First-principles data

Crystal, Space group, Case, Theory, Result, measured
Ba2O6PtSi, "Ima2, No. 46", -, "PET-MAD, harmonic, at constant volume, on a structure that the potential relaxed and DFT didn't", "constant-volume heat capacity CV at 298 K (MLIP, harmonic approximation) 188 J/(mol K)", -
LaNi4Pd, "Cmmm, No. 65", -, DFT-r2SCAN, E above hull 14 meV/atom; cohesive energy per atom 4.77 eV/atom; density of states at the Fermi level 0.77 per eV per atom; band-structure Sommerfeld coefficient γ_band 10.86 mJ/(mol K²); ρ 8.93 g/cm^3, -
Si5Sn, "P3m1, No. 156", -, DFT-PBEsol, standard entropy at 298.15 K 142.68 J/(mol K), -
CrGa2InS6, "C2/c, No. 15", -, DFT-r2SCAN, "CV,m at 50 K 54 J/(mol K); CV,m at 100 K 123 J/(mol K); CV,m at 200 K 197 J/(mol K); CV,m at 298 K 223 J/(mol K); CV,m at 600 K 242 J/(mol K); CV,m at 1000 K 247 J/(mol K)", -
titanium diantimonide (TiSb2), "I4/mcm, No. 140", -, "PET-MAD, by thermodynamic integration", melting point predicted by a universal machine-learning interatomic potential 1285 K; melting enthalpy ΔHm from a foundation-model potential 72.6 kJ/mol; ΔV_fus/V from a universal MLIP 14.2 %, "melting point 1010 °C, or 1283 K (incongruent, peritectic, thermal analysis)"
F2LiRb, "C2/c, No. 15", -, DFT-r2SCAN, 50 K vibrational entropy 15.2 J/(mol K); 100 K vibrational entropy 41.6 J/(mol K); 200 K vibrational entropy 85.2 J/(mol K); 298 K vibrational entropy 116.8 J/(mol K); 600 K vibrational entropy 180.8 J/(mol K); 1000 K vibrational entropy 230.4 J/(mol K), -
BCo2Fe, "Pna21, No. 33", -, PBEsol+DMFT, Sommerfeld parameter γ 47.20 mJ/(mol K²), -
zinc aluminum sulfide (ZnAl2S4), "Fd-3m, No. 227", -, DFT-r2SCAN, "CV,m at 50 K 20.3 J/(mol K); CV,m at 100 K 68.6 J/(mol K); CV,m at 200 K 128.8 J/(mol K); CV,m at 298 K 151.2 J/(mol K); CV,m at 600 K 168.0 J/(mol K); CV,m at 1000 K 172.2 J/(mol K)", -
BCo4Tm, "P6/mmm, No. 191", -, DFT-r2SCAN, E above hull 46 meV/atom; density of states at the Fermi level 0.58 per eV per atom; band-structure Sommerfeld coefficient γ_band 8.16 mJ/(mol K²); ρ 9.56 g/cm^3; non-4f contribution to the total magnetic moment 4.51 μB per formula unit, -
CrFe2CoP2, Pmc21, -, DFT-r2SCAN, E above hull 40 meV/atom; cohesive energy per atom 4.48 eV/atom; density of states at the Fermi level 0.43 per eV per atom; band-structure Sommerfeld coefficient γ_band 6.06 mJ/(mol K²); ρ 6.94 g/cm^3, -
NiRh3, "Pm-3m, No. 221", "(111)-oriented surface, 4.3 Å thick film", PBEsol+DMFT, Sommerfeld parameter γ 43.60 mJ/(mol K²), -
Ba2CaLaTe4, "P2/m, No. 10", -, r2SCAN+rVV10, E above hull 32 meV/atom; cohesive energy per atom 4.58 eV/atom; density of states at the Fermi level 0.30 per eV per atom; band-structure Sommerfeld coefficient γ_band 5.68 mJ/(mol K²); ρ 5.35 g/cm^3; heat of formation with spin-orbit effects included -1.960 eV/atom, -
AlSi2C4P, I-42m, -, "r2SCAN, harmonic, at constant volume", "Cv (r2SCAN, harmonic, T = 298 K) 108.0 J/(mol K)", -
LaNi2Si2, "I4/mmm, No. 139", -, DFT-r2SCAN, 50 K vibrational entropy 12.5 J/(mol K); 100 K vibrational entropy 46.5 J/(mol K); 200 K vibrational entropy 107.0 J/(mol K); 298 K vibrational entropy 151.0 J/(mol K); 600 K vibrational entropy 234.0 J/(mol K); 1000 K vibrational entropy 296.5 J/(mol K), -
CuFeSe4, "P21/c, No. 14", -, DFT-r2SCAN, E above hull 52 meV/atom; cohesive energy per atom 3.32 eV/atom; density of states at the Fermi level 0.48 per eV per atom; band-structure Sommerfeld coefficient γ_band 6.84 mJ/(mol K²); ρ 6.26 g/cm^3, -
Co4MgY, "F-43m, No. 216", -, PBEsol+DMFT, Sommerfeld parameter γ 69.06 mJ/(mol K²), -